DFT results

Zn2Cd2STe3 (C2) was studied in HSE06 hybrid DFT, where its hole conductivity effective mass (directional harmonic mean) equals 0.268 m₀, its arithmetic mean of the Voigt and Reuss shear moduli equals 20.24 GPa, its Hill Young's modulus EH equals 53.24 GPa, its highest Γ-point phonon frequency of the simulation cell equals 277.6 1/cm, its energy of mixing ΔE_mix (reference states: Zn4STe3 and Cd4STe3, both in space group I-42m) equals 3.631 meV atom⁻¹ and its ν_VRH equals 0.315.
Within r2SCAN+D3(BJ), Sr2InBiO6 (C2/m) is found to have an electron band mass of 0.40 m₀.
Within r2SCAN with HSE06 band edges, S incorporated on the F sublattice (SF) in Mg2(BO3)F (Pnma) (defect formation energy minimized over growth conditions) (remark: further charges may be stable) is found to have a formation energy E_f of the defect with charge +1 for a Fermi level at the top of the valence band of 1.57 eV, a formation energy E_f of the defect with charge 0 for a Fermi level at the top of the valence band of 3.46 eV and a formation energy E_f of the defect with charge -1 for a Fermi level at the top of the valence band of 5.93 eV.
Mo vacancy in WMoSe4 (Cmm2) was studied in r2SCAN+rVV10 with HSE06 band edges (remark: further charges may be stable), where its ZPL energy for hole capture by the -2 charge state equals 0.94 eV, its reorganization energy for hole capture by the q = -2 defect equals 0.05 eV, its PL band maximum ħω_max for radiative capture of a VBM hole in charge state -2 equals 0.88 eV and its FWHM at 300 K of the luminescence from hole capture by a centre of charge -2 equals 0.12 eV.
Within MACE-MPA-0 (machine-learned potential), NaPrS2 (R-3m) is found to have a cell volume per atom of 25.4 Å3/atom.
Within r2SCAN meta-GGA, VCo3In2 (P4/mmm) is found to have a Js of 0.028 T and a spin polarization at the Fermi level of 12 %.
AlP (P42/mnm) was studied in DFT (PBEsol), where its softest optical mode frequency at q = 0 (negative if unstable) equals 42.32 1/cm, its κl,avg (300 K) equals 37.53 W/m·K, its basal-plane (⊥ c) lattice thermal conductivity at T = 300 K equals 32.38 W/m·K, its phonon thermal conductivity along the c-axis at 300 K equals 47.86 W/m·K and its direction-averaged lattice contribution to the thermal conductivity at 300 K with every element isotopically pure equals 37.53 W/m·K. When AlP (F-43m) is measured, the thermal conductivity is 0.9 W/(cm K) (300 K). When AlP (sphalerite, F-43m) is measured, the thermal conductivity is 92 W/(m K) (300 K). When AlP (zincblende, F-43m) is measured, the thermal conductivity is 0.9 W/(cm K).
Within r2SCAN meta-GGA, Pd2SnTe (P21/c) is found to have a DOS at EF of 0.33 per eV per atom.